First-principles data

W2MoGeC4 [P3m1], +0.5% biaxial strain in the (11-20) plane by r²SCAN -> ε_⊥ (normal to the (11-20) plane) -0.549 %